First-principles data

formula  functional  work per unit area to separate the interface into two free surfaces [J/m2]  shortest interfacial contact distance [Å]  interface dipole barrier [eV]
cubic zinc sulfide (110) on In₄Sn₃O₁₂ (100)  r²SCAN+rVV10  0.842  1.94  0.663